[r2SCAN] RbClO4 in Pnma: wavenumber of the most intense infrared band = 1080 cm^-1, maximum IR mode intensity = 638 km/mol, total integrated IR intensity = 2069 km/mol, highest LO frequency of the IR-active modes = 1194 cm^-1